Computed values

Crystal  Space group  System  Functional  Remark  Result
AgRhK2H6  No. 164  -  r2SCAN  -  principal EFG component Vzz at the Ag site -20.9 ×10²¹ V/m²; silver electric field gradient (EFG) asymmetry parameter 0.00; principal EFG component Vzz at the H site 0.96 ×10²¹ V/m²; hydrogen electric field gradient (EFG) asymmetry parameter 0.07; magnitude of the H quadrupole coupling constant 0.067 MHz; highest nuclear quadrupole resonance frequency of hydrogen 0.051 MHz
MgSrBaSi2O7  No. 4  Li substitutional on Mg, in the growth regime where the defect forms most readily  r2SCAN with HSE06 band edges  further charges may be stable  energy of defect formation with the Fermi level at the gap centre 0.30 eV